AuLiCuPSe4 [I-4] | r2SCAN | unit cell volume (Z = 2): 355.9 Å³
hexagonal SiSn [P6_3mc] | revPBE | unit cell volume: 113.7 Å³ | number of formula units Z: 2
GaAl3N4 [Pmn21] | r2SCAN+D3(BJ)-ATM | unit cell volume (16 atoms): 169.2 Å³
monoclinic Sr2LaSbO6 [C2/m] | PBEsol | unit cell volume (Z = 2): 300.9 Å³ | volume per atom: 15.04 Å³
TiNF [P21/c] | optB86b-vdW | unit cell volume (12 atoms): 123.5 Å³
trigonal ordered Sn0.375Ge0.625 [P3m1] | PBE | unit cell volume (8 atoms): 227.6 Å³
trigonal AgMnCrCl6 [P-31c] | r2SCAN+U | unit cell volume: 407.3 Å³ | number of atoms in the cell: 18
orthorhombic CeCdZr3N6 [Cmc2_1] | r2SCAN | unit cell volume (44 atoms): 576.8 Å³
cubic ZrZnGa [F-43m] | PBEsol | unit cell volume: 219.2 Å³ | number of formula units Z: 4
Ti2NbGe2Si4 [C222] | HSE06 | unit cell volume (Z = 2): 263.1 Å³
cubic Mg3HgS4 [P-43m] | r2SCAN | unit cell volume: 187.5 Å³ | number of formula units Z: 1
rhombohedral ordered AlAs0.5Sb0.5 [R3m] | PBE | unit cell volume (hexagonal axes): 321.9 Å³ | number of atoms in the cell: 12
orthorhombic Mg4NiSb [Immm] | r2SCAN | unit cell volume: 499.0 Å³ | number of formula units Z: 4 | volume per atom: 20.79 Å³
tetragonal InGaN2 [P-4m2] | PBEsol | unit cell volume: 53.25 Å³ | number of formula units Z: 1
RbCuMnN2 [P-4m2] | PBE | unit cell volume (5 atoms): 83.33 Å³ | volume per atom: 16.67 Å³
CuAlSeTe [Cc] | LDA | unit cell volume: 372.0 Å³ | number of formula units Z: 4
rhombohedral AlSbO3S [R-3] | r2SCAN+rVV10 | unit cell volume (hexagonal axes): 646.9 Å³ | number of formula units Z: 6
monoclinic Mg2Ni2Si3 [C2/m] | GAM | unit cell volume (14 atoms): 185.5 Å³ | volume per atom: 13.25 Å³
monoclinic Ti2IrRuSi4 [Pm] | PBEsol | unit cell volume: 110.3 Å³ | number of formula units Z: 1
Rb2LiInF6 [Fm-3m] | r2SCAN | unit cell volume (40 atoms): 589.2 Å³ | volume per atom: 14.73 Å³
tetragonal Zr4AgSe2 [I4/mmm] | r2SCAN | unit cell volume: 305.2 Å³ | number of atoms in the cell: 14 | volume per atom: 21.80 Å³
CaPtGe3 [I4mm] | r2SCAN | unit cell volume: 198.4 Å³ | number of formula units Z: 2
tetragonal SrGaO [P4/nmm] | r2SCAN | unit cell volume (12 atoms): 218.4 Å³
hcp In | rev-vdW-DF2 | unit cell volume (2 atoms): 55.08 Å³